Calculations on NbTiBa2O6 (P4/mmm) with DFT-LDA yield a unit-cell volume of 128.3 Å³ and a number of atoms in the cell of 10.
With r²SCAN, we obtain for La2Rh4IrB4 (Fmmm) a unit cell volume (44 atoms) of 627.9 Å³ and a volume per atom of 14.27 Å³.
With r²SCAN, we obtain for AuSbAs (P213) a volume of the conventional unit cell of 273.6 Å³ and a number of formula units Z of 4.
Calculations on Mo2SeTe3 (P3m1) with rev-vdW-DF2 yield a unit cell volume of 144.3 Å³, a number of formula units Z of 1 and a volume per atom of 24.04 Å³.
With MS1, we obtain for AlFeGe (I4mm) a conventional cell volume (6 atoms) of 78.29 Å³.
With r²SCAN, we obtain for AgPd5S (P4/mmm) a unit cell volume of 108.4 Å³, a number of atoms in the cell of 7 and a volume per atom of 15.48 Å³.
Calculations on SrH2PbO2BrCl (Cm) with AM05 yield a cell volume V of 301.4 Å³ and a number of atoms in the cell of 16.
With PBE+D3, we obtain for CuNaO (P4/mmm) a unit cell volume (Z = 1) of 44.32 Å³.
Calculations on LuPmO3 (R3c) with r²SCAN yield a unit cell volume (hexagonal axes) of 441.0 Å³, a number of atoms in the cell of 30 and a volume per atom of 14.70 Å³.
With r²SCAN, we obtain for Mg2Y7H10 (I4/mmm) a unit cell volume (Z = 2) of 576.5 Å³ and a volume per atom of 15.17 Å³.
Calculations on Ti2Ca3O7 (Imm2) with r²SCAN yield a unit cell volume (Z = 2) of 289.4 Å³.
With MACE-MPA-0 (machine-learned potential), we obtain for Nb2SrO6 (P4/mmm) a volume of the unit cell (9 atoms) of 128.7 Å³.
Calculations on Cu2Br3 (R-3c) with GGA-PBEsol yield a unit-cell volume (hexagonal axes, Z = 6) of 623.5 Å³.
Calculations on Mo2O2(PO4)(P2O7) (P21/c) with r²SCAN+U yield a unit cell volume (Z = 4) of 1128 Å³.
With AM05, we obtain for Pb3O4 (Pbam) a volume of the conventional unit cell of 236.3 Å³ and a number of formula units Z of 2.
Calculations on LaTa3W2MoS12 (P-1) with r²SCAN+rVV10 yield a cell volume V (Z = 2) of 803.7 Å³.